According to DFT (r2SCAN), Ba₄Nd₄Zn₃PtO₁₅ in #186 has a valence-band separation E_v1 − E_v2 of 0.00 eV.
According to r2SCAN+rVV10, C4H4O2N2 in P21/c has a valence-band separation E_v1 − E_v2 of 0.00 eV.
According to r2SCAN+rVV10, Cs₂CuNbS₄ in #70 has a valence-band separation E_v1 − E_v2 of 0.10 eV.
According to DFT (r2SCAN), AgCuP2O6 in C2/c has a valence-band separation E_v1 − E_v2 of 0.00 eV.
According to DFT (r2SCAN), MgTiTeO6 in P-31c has a valence-band separation E_v1 − E_v2 of 0.00 eV.
At the r2SCAN+rVV10 level, C₁₀H₆Cu₂N₄ in #15 shows a valence-band separation E_v1 − E_v2 of 0.00 eV.
According to r2SCAN+rVV10, Fr2TlYBr6 in Fm-3m has a valence-band separation E_v1 − E_v2 of 0.87 eV.
According to r2SCAN+rVV10, C28H36S2 in P-1 has a valence-band separation E_v1 − E_v2 of 0.26 eV.